Crystal  Space group  System  Method  Remark  Result
BaAg5  P6/mmm  -  r2SCAN meta-GGA  -  phonon energy at which the cumulative resistivity at 77 K reaches 50% of its total 7.7 meV
Ni5Al7  Amm2  -  EAM (force field)  doubtful: it relaxed to a cell whose proportions differ from the given one's by over 8%; without LO-TO splitting  maximum zone-center phonon frequency (no LO-TO splitting) 322 cm^-1
KSbI4  C2/m  -  HSE06 hybrid DFT  -  calculated minimum direct band gap 2.21 eV; calculated band gap including spin-orbit coupling 1.76 eV; calculated spin-orbit-corrected direct band-gap energy 1.86 eV
In3SnSe6  P2_1/m  -  r2SCAN+rVV10  -  Fermi-level density of states 0.12 per eV per atom
VFe3Ir12  P4/mmm  193Ir Mössbauer spectroscopy  r2SCAN meta-GGA  -  average Mössbauer isomer shift (IS) referenced to iridium metal 0.47 mm/s
NaBaP3O9  P2_12_12_1  -  r2SCAN meta-GGA  -  absolute value of the nuclear quadrupole coupling constant of barium 42.4 MHz; highest NQR transition frequency for Ba 23.8 MHz
Cs4Ni3F10  Cmce  -  r2SCAN+U shifted to the HSE06 gap  -  threshold energy for direct absorption of 1 per micrometer 6.26 eV; calculated absorption onset relative to the band gap 0.04 eV; threshold energy for direct absorption of 10 per micrometer 7.03 eV; 589 nm absorption coefficient due to k-conserving transitions 0.00 per μm; ideal solar cell efficiency for a 0.5 μm thick absorber with direct absorption only 0.0 %
Mg2BiSbO6  R-3  -  MS2  doubtful: it includes the strain energy of another functional's geometry  formation energy -2.02 eV/atom
Sn2PtSSe5  P3m1  at 4 GPa  rVV10  -  lowest zone-center optical phonon frequency (negative if imaginary) 32.44 cm^-1
C8H7KO2S  P2_1/c  fluorine on the oxygen site (F_O), 4e (0.1, 0.06, 0.66), μ_i from equilibrium with the host's decomposition phases  r2SCAN+rVV10 with HSE06 band edges  further charges may be stable  defect formation enthalpy with the Fermi energy at midgap 2.04 eV
CoTeSe2  P2_1/m  -  r2SCAN+rVV10  -  B_0 30 GPa
AgGaTeSe  Cc  -  r2SCAN and r2SCAN+rVV10  signs depend on the cell's orientation  electro-optical coefficient r62 0.79 pm/V; electro-optical coefficient r21 0.68 pm/V; electro-optical coefficient r11 0.68 pm/V; electro-optical coefficient r33 -0.22 pm/V
Ti2BiSb  Pbcm  -  r2SCAN meta-GGA  -  calculated band gap including spin-orbit coupling 0.00 eV
La2ScRhPd2Sn3  Amm2  -  r2SCAN meta-GGA  -  ρλ product along the least favorable axis 38.2 ×10⁻¹⁶ Ω m²
AgAlGeTe4  I-4  at 600 K  r2SCAN+rVV10  -  wavenumber below which vibrational modes carry 50% of the heat current 27 cm^-1; wavenumber below which vibrational modes carry 90% of the heat current 51 cm^-1
NbMoN  P3m1  (11-20) surface, 4.6 Å film  WC  doubtful: it includes the strain energy of another functional's geometry  surface energy per unit area 2.68 J/m2
Au4Zn3Ga  I4/mmm  -  r2SCAN meta-GGA  -  G 16.9 GPa; tensile modulus 48.5 GPa; negative ratio of transverse to axial strain 0.44; ρ 13.8 g cm⁻³; bulk modulus 128 GPa; universal anisotropic index 7.3
Mg2Ag5In3  C2/m  -  r2SCAN meta-GGA  -  4d-projected local density of states at the Fermi level per eV per silver atom 0.038; 5s-projected local density of states at the Fermi level per eV per indium atom 0.087; 5p-projected local density of states at the Fermi level per eV per indium atom 0.41
LaIrSiN  P4/nmm  -  r2SCAN meta-GGA  -  5d-projected local density of states at the Fermi level per eV per lanthanum atom 0.36; 4f-projected local density of states at the Fermi level per eV per lanthanum atom 0.071; 5d-projected local density of states at the Fermi level per eV per iridium atom 0.24; 3p-projected local density of states at the Fermi level per eV per silicon atom 0.13; 2p-projected local density of states at the Fermi level per eV per nitrogen atom 0.12
Hf3SnO8  P2  hafnium vacancy (V_Hf), Wyckoff position 1a (0, 0, 0)  r2SCAN with HSE06 band edges  -  (3-/4-) defect level above the top of the valence band 2.31 eV; (3-/4-) defect level below the bottom of the conduction band 3.20 eV
lanthanum disilicate  P2_1/c  -  r2SCAN meta-GGA  -  mean atoms-in-molecules (AIM) basin volume for La 19.4 Å³; mean atoms-in-molecules (AIM) basin volume for Si 2.8 Å³; mean atoms-in-molecules (AIM) basin volume for O 16.5 Å³
Tl3Tm2ScTe6  C2/m  -  r2SCAN+rVV10  -  conduction-band effective mass 0.71 m₀
Sc6AlP2Se3  C2/m  -  r2SCAN meta-GGA  -  plasma frequency ω_p 2.97 eV; RMS Fermi velocity 4.54 ×10⁵ m/s; figure of merit ρ_0λ 27.0 ×10⁻¹⁶ Ω m²; plasma frequency along the direction where it is lowest 2.56 eV; ω_p,max 3.19 eV; ρ_0λ along the best axis 24.4 ×10⁻¹⁶ Ω m²
MoxW1−xS2 (x = 0.5)/InSe heterobilayer  -  -  r2SCAN+rVV10 with HSE06 band edges  this method failed a lab check: barrier for holes  valence band offset (InSe relative to Mo0.5W0.5S2) -0.368 eV
Cs3Ce2PaSe6  C2/m  -  r2SCAN+rVV10  -  average Cs Bader charge 0.76 e; average Ce Bader charge 1.76 e; average Pa Bader charge 2.03 e; average Se Bader charge -1.30 e
Sr3MgGeP4  P2_1/c  -  r2SCAN meta-GGA  -  calculated minimum direct band gap 1.07 eV
ZrMo3Fe8  P3m1  -  r2SCAN meta-GGA  -  magnetic moment at the Zr site -0.32 μ_B
Ce8MnS17  C2/m  -  r2SCAN meta-GGA  -  5d-projected local density of states at the Fermi level per eV per cerium atom 0.026; 4f-projected local density of states at the Fermi level per eV per cerium atom 1.40; 3d-projected local density of states at the Fermi level per eV per manganese atom 0.36; 3p-projected local density of states at the Fermi level per eV per sulfur atom 0.038
cobalt trifluoride  C222  -  r2SCAN+U  -  magnetic moment per atom 0.00 μB/atom
ScMoCr4  F-43m  -  r2SCAN meta-GGA  metallic, and in good metals electrons carry most of the heat  K/μ 2.80; longitudinal sound velocity 6.71 km s⁻¹; transverse speed of sound 3.30 km s⁻¹; Debye velocity 3.71 km s⁻¹; Debye temperature 462 K; minimum lattice thermal conductivity 1.3 W/(m K)
PrSn2  Cmmm  -  r2SCAN meta-GGA  -  plasma frequency ω_p 4.29 eV; RMS Fermi velocity 6.98 ×10⁵ m/s; figure of merit ρ_0λ 19.9 ×10⁻¹⁶ Ω m²; plasma frequency along the direction where it is lowest 3.56 eV; ω_p,max 4.70 eV; ρ_0λ along the best axis 16.7 ×10⁻¹⁶ Ω m²
PbCd2HfO6  R3  -  r2SCAN shifted to the HSE06 gap  -  n(0) 2.15; high-frequency dielectric constant 4.63; n(589 nm) 2.24; Δn(λ → ∞) 0.053; birefringence Δn at 589 nm 0.057; V-number 17